Simulation summary

| Crystal | Space group | Functional | Unit cell volume (8 atoms) [Å³] | Volume per atom [Å³] |
|---|---|---|---|---|
| ScCeCs2Se4 | #164 | r²SCAN+rVV10 | 253.8 | 31.72 |